TlAgTe (space group Pnma), interstitial Ag, in the growth that favours it most; r²SCAN+rVV10 with HSE06 band edges; formation energy with the Fermi level at midgap: 0.73 eV